DFT results

* KLiMn₅Cu₂As₅ (P4̄m2, #115): r2SCAN meta-GGA total magnetic moment 0.00 μB per formula unit